Computed values

A tellurium-site vacancy (V$_\text{Te}$) in BaTeS$_{3}$ (Pnma, No. 62) was studied in r²SCAN+rVV10 with HSE06 band edges, where its emission linewidth at room temperature for hole capture by the -4 charge state equals 0.33 eV. Zr on Y's site in LiCaYBr6 (P-31c) was studied in r²SCAN+rVV10 with HSE06 band edges, where its emission linewidth at room temperature for hole capture by the 0 charge state equals 0.45 eV. Within r²SCAN with HSE06 band edges, a substitutional silicon impurity at the gallium site (Si$_\text{Ga}$) in GaVO$_{4}$ (C2/m, No. 12) (remark: further charges may be stable) is found to have an emission linewidth at room temperature for hole capture by the 0 charge state of 0.63 eV. Within r²SCAN with HSE06 band edges, a gallium antisite on the nitrogen site (Ga$_\text{N}$) in ordered Sc$_{0.125}$Ga$_{0.875}$N (Cm, No. 8) (2a position with (x, y, z) = (0.69, 0, 0.0)) (remark: further charges may be stable) is found to have a full width at half maximum of the emission band at room temperature for electron capture at charge +4 of 0.49 eV. A substitutional lithium impurity at the zinc site (Li$_\text{Zn}$) in ordered Mg$_{0.5}$Zn$_{0.5}$S (P$\bar{4}$m2, No. 115) was studied in r²SCAN with HSE06 band edges (remark: further charges may be stable), where its full width at half maximum of the emission band at room temperature for electron capture at charge 0 equals 0.44 eV. Zr on Y's site in Y2SiO5 (P21/c) (site 4e at 0.03 0.13 0.23) was studied in r²SCAN with HSE06 band edges, where its emission linewidth at room temperature for hole capture by the 0 charge state equals 0.71 eV. A substitutional zirconium impurity at the yttrium site (Zr$_\text{Y}$) in Y$_{3}$ScO$_{6}$ (Cmc2$_{1}$, No. 36) (site multiplicity 8, Wyckoff letter b, coordinates 0.2, 0.39, 0.05) was studied in r²SCAN with HSE06 band edges, where its emission linewidth at room temperature for hole capture by the 0 charge state equals 0.61 eV. N on O's site in Rb2In2(Te4O10)(TeO3)2 (P-1) (site 2i at 0.23 0.57 0.73) was studied in r²SCAN with HSE06 band edges, where its full width at half maximum of the emission band at room temperature for electron capture at charge 0 equals 0.63 eV. An oxygen-site vacancy (V$_\text{O}$) in CaGeO$_{3}$ wollastonite (P$\bar{1}$, No. 2) (Wyckoff position 2i (0.26, 0.32, 0.27)) was studied in r²SCAN with HSE06 band edges (remark: further charges may be stable), where its full width at half maximum of the emission band at room temperature for electron capture at charge +2 equals 0.86 eV. Within r²SCAN with HSE06 band edges, Pb on Bi's site in CaBi2Ta2O9 (Cmc21) is found to have a full width at half maximum of the emission band at room temperature for electron capture at charge 0 of 0.62 eV. A magnesium-site vacancy (V$_\text{Mg}$) in Mg$_{2}$SiO$_{4}$ (Cmc2$_{1}$, No. 36) (4a position with (x, y, z) = (0, 0.36, 0.17)) was studied in r²SCAN with HSE06 band edges, where its full width at half maximum of the emission band at room temperature for electron capture at charge -1 equals 0.83 eV. Within r²SCAN with HSE06 band edges, Ca on La's site in La3MgAlS7 (P63) is found to have a full width at half maximum of the emission band at room temperature for electron capture at charge 0 of 0.44 eV. Within r²SCAN with HSE06 band edges, a lithium antisite on the germanium site (Li$_\text{Ge}$) in Li$_{2}$CaGeO$_{4}$ (I$\bar{4}$2m, No. 121) is found to have a full width at half maximum of the emission band at room temperature for electron capture at charge -2 of 0.70 eV. A substitutional chlorine impurity at the oxygen site (Cl$_\text{O}$) in Bi$_{2}$O$_{2}$(SO$_{4}$) (C2/c, No. 15) (Wyck. 8f, x/a = 0.25, y/b = 0.47, z/c = 0.62) was studied in r²SCAN with HSE06 band edges, where its emission linewidth at room temperature for hole capture by the 0 charge state equals 0.63 eV. A substitutional carbon impurity at the nitrogen site (C$_\text{N}$) in Ba$_{2}$BN$_{2}$F (Pnma, No. 62) (4c lattice site at (0.31, 0.25, 0.74) in reduced coordinates) was studied in r²SCAN with HSE06 band edges, where its full width at half maximum of the emission band at room temperature for electron capture at charge 0 equals 0.52 eV. A substitutional fluorine impurity at the sulfur site (F$_\text{S}$) in BaPd$_{2}$S$_{4}$ (P2$_{1}$/m, No. 11) (crystallographic site 2e, x/a = 0.8, y/b = 0.25, z/c = 0.51) was studied in r²SCAN with HSE06 band edges, where its emission linewidth at room temperature for hole capture by the -1 charge state equals 0.32 eV. Within r²SCAN with HSE06 band edges, a substitutional silicon impurity at the gallium site (Si$_\text{Ga}$) in BaGaF$_{5}$ (P2$_{1}$2$_{1}$2$_{1}$, No. 19) (remark: further charges may be stable) is found to have an emission linewidth at room temperature for hole capture by the 0 charge state of 0.98 eV. Within r²SCAN with HSE06 band edges, an oxygen-site vacancy (v$_\text{O}$) in CuMgVO$_{4}$ (Cmcm, No. 63) (8g (0.25, 0.02, 0.25)) (remark: further charges may be stable) is found to have an emission linewidth at room temperature for hole capture by the 0 charge state of 0.47 eV. Within r²SCAN with HSE06 band edges, Te on I's site in DyBi2O4I (P4/mmm) is found to have a full width at half maximum of the emission band at room temperature for electron capture at charge 0 of 0.36 eV. Within r²SCAN+rVV10 with HSE06 band edges, Te on I's site in Ba3S4I2 (C2/c) is found to have a full width at half maximum of the emission band at room temperature for electron capture at charge 0 of 0.49 eV. Within DD-RSH-CAM, a substitutional tin impurity at the tellurium site (Sn$_\text{Te}$) in α-TeO$_{2}$ (P4$_{1}$2$_{1}$2, No. 92) (remark: further charges may be stable) is found to have an emission linewidth at room temperature for hole capture by the -1 charge state of 0.70 eV. O on F's site in GaF3 (R-3c) was studied in r²SCAN with HSE06 band edges, where its emission linewidth at room temperature for hole capture by the -1 charge state equals 0.81 eV. Within r²SCAN with HSE06 band edges, a titanium antisite on the lanthanum site (Ti$_\text{La}$) in orthorhombic La$_{2}$TiO$_{5}$ (4c lattice site at (0.1, 0.25, 0.22) in reduced coordinates) is found to have an emission linewidth at room temperature for hole capture by the 0 charge state of 0.69 eV. Within DD-RSH-CAM, an interstitial zinc atom (Zn$_\text{i}$) in B-Ta$_{2}$O$_{5}$ (remark: further charges may be stable) is found to have an emission linewidth at room temperature for hole capture by the +1 charge state of 0.60 eV.